We ran BSE on r²SCAN on trigonal GeSb$_4$S$_7$ (P-3m1, No. 164) and found that its linear dichroism at the S 1s absorption edge is 0.21 Mb and its Bethe-Salpeter exciton binding energy E$_b$ of the first S 1s absorption peak is -0.7 eV.